Calculated properties

Calculations on tetragonal Cu₂GaAlTe₄ (copper gallium aluminum telluride) (I-4, tetragonal) with r²SCAN+rVV10 yield a unit-cell volume (16 atoms) of 432.3 Å³ and a volume per atom of 27.02 Å³.

Calculations on cubic Ba₂IKO₆ (Fm-3m, cubic) with r²SCAN yield a unit-cell volume (Z = 4) of 643.9 Å³ and a volume per atom of 16.10 Å³.